Simulation summary

1. cubic Laves phase TiCo$_{2}$: PBEsol+DMFT max. long-lived d moment (PM state) 0.229 Bohr magnetons, highest instantaneous on-site magnetic moment of the d electrons 1.633 Bohr magnetons, effective mass enhancement 1.399
2. Ti$_{4}$SnTe$_{8}$ (R$\bar{3}$m), N$_{\mathrm{i}}^{×}$, 26-atom cell: PBEsol+DMFT max. long-lived d moment (PM state) 0.404 Bohr magnetons, highest instantaneous on-site magnetic moment of the d electrons 1.617 Bohr magnetons
3. ScVFe$_{4}$ (F$\bar{4}$3m): PBEsol+DMFT max. long-lived d moment (PM state) 1.064 Bohr magnetons, highest instantaneous on-site magnetic moment of the d electrons 2.213 Bohr magnetons
4. Cd$_{2}$Mn$_{2}$SSe$_{3}$ (P1), -1.2% uniaxial strain along [001]: PBEsol+DMFT max. long-lived d moment (PM state) 4.817 Bohr magnetons, highest instantaneous on-site magnetic moment of the d electrons 4.836 Bohr magnetons
5. MgTiAuCu (F$\bar{4}$3m): PBEsol+DMFT max. long-lived d moment (PM state) 0.231 Bohr magnetons, highest instantaneous on-site magnetic moment of the d electrons 1.745 Bohr magnetons, effective mass enhancement 1.211
6. Mn (I-43m), V substituting for Mn (site 1 of 4), 1 in 29: PBEsol+DMFT max. long-lived d moment (PM state) 1.188 Bohr magnetons, highest instantaneous on-site magnetic moment of the d electrons 2.370 Bohr magnetons
7. MnIr$_{3}$Al$_{2}$ (P$\bar{3}$m1), at 20 GPa: PBEsol+DMFT max. long-lived d moment (PM state) 3.534 Bohr magnetons, highest instantaneous on-site magnetic moment of the d electrons 3.699 Bohr magnetons
8. Ni$_{2}$CoSn (F$\bar{4}$3m): PBEsol+DMFT max. long-lived d moment (PM state) 0.660 Bohr magnetons, highest instantaneous on-site magnetic moment of the d electrons 1.488 Bohr magnetons, effective mass enhancement 2.089
9. LaCuCoP2 (I-4m2): PBEsol+DMFT max. long-lived d moment (PM state) 0.209 Bohr magnetons, highest instantaneous on-site magnetic moment of the d electrons 1.377 Bohr magnetons, effective mass enhancement 1.252
10. Pb$_{2}$TiNbO$_{6}$ (P4/mmm), Hf$_{\mathrm{Ti}}$, 1 in 4: PBEsol+DMFT max. long-lived d moment (PM state) 0.226 Bohr magnetons, highest instantaneous on-site magnetic moment of the d electrons 1.475 Bohr magnetons
11. RuSn$_{2}$ (I4/mcm): PBEsol+DMFT max. long-lived d moment (PM state) 0.113 Bohr magnetons, highest instantaneous on-site magnetic moment of the d electrons 1.456 Bohr magnetons
12. MnFeNi$_{4}$ (Pmmm): PBEsol+DMFT max. long-lived d moment (PM state) 3.369 Bohr magnetons, highest instantaneous on-site magnetic moment of the d electrons 3.566 Bohr magnetons
13. tetragonal BaTiN2 (P4/nmm, #129): PBEsol+DMFT max. long-lived d moment (PM state) 0.047 Bohr magnetons, highest instantaneous on-site magnetic moment of the d electrons 1.382 Bohr magnetons
14. Au$_{2}$MnGeS$_{4}$ (I$\bar{4}$): PBEsol+DMFT max. long-lived d moment (PM state) 4.744 Bohr magnetons, highest instantaneous on-site magnetic moment of the d electrons 4.772 Bohr magnetons
15. Cu$_{2}$NiO$_{2}$ (P$\bar{3}$m1): PBEsol+DMFT max. long-lived d moment (PM state) 1.726 Bohr magnetons, highest instantaneous on-site magnetic moment of the d electrons 1.823 Bohr magnetons
16. Mo$_{2}$FeB$_{2}$ (P4/mbm), +1.6% biaxial strain in the (110) plane: PBEsol+DMFT max. long-lived d moment (PM state) 1.649 Bohr magnetons, highest instantaneous on-site magnetic moment of the d electrons 2.229 Bohr magnetons